Simulation summary

formula, symmetry, case, theory, result
ScRu2Ge (scandium ruthenium germanide), P4/mmm, -, r2SCAN, ΔE_hull 62 meV/atom; energy of cohesion 5.70 eV atom⁻¹; density of states at the Fermi level 0.45 per eV per atom; bare Sommerfeld coefficient 4.20 mJ/(mol K²); density 9.10 g/cc
Mg-Zn-Sn compound Mg14ZnSn, Amm2, -, r2SCAN, ΔE_hull 55 meV/atom; energy of cohesion 1.80 eV atom⁻¹; density of states at the Fermi level 0.39 per eV per atom; bare Sommerfeld coefficient 14.9 mJ/(mol K²); density 2.48 g/cc; E_form (SOC) -0.010 eV atom⁻¹
Rh-Co compound Rh2Co3, I4/mmm, -, PBEsol+DMFT, Sommerfeld coefficient γ 63.40 mJ/(mol K²)
AuGaTe2 (gold gallium telluride), I-42d, -, r2SCAN+rVV10, ΔE_hull 36 meV/atom; energy of cohesion 3.19 eV atom⁻¹; density of states at the Fermi level 0.002 per eV per atom; bare Sommerfeld coefficient 0.016 mJ/(mol K²); density 7.32 g/cc; E_form (SOC) -0.211 eV atom⁻¹
TmNi4As2, P42/mnm, -, r2SCAN, ΔE_hull 0.0 meV/atom; density of states at the Fermi level 0.67 per eV per atom; bare Sommerfeld coefficient 10.99 mJ/(mol K²); density 9.65 g/cc
Pd2In3 in which Ag and Ga respectively replace 2 of 8 Pd and 6 of 12 In atoms, -, -, r2SCAN, volume change on formation from the elements -6.54 %; formation enthalpy ΔH_f -0.4036 eV/atom; ΔE vs. competing phases 0.0331 eV/atom
MgRh2Si (magnesium rhodium silicide), Fm-3m, -, PBEsol+DMFT, Sommerfeld coefficient γ 2.720 mJ/(mol K²)
Sr2TiRuO6 (strontium titanium ruthenium oxide), P4/mmm, ordered P4/mmm structure with 67% unlike-atom pairs, PBEsol+DMFT, Sommerfeld coefficient γ 28.70 mJ/(mol K²)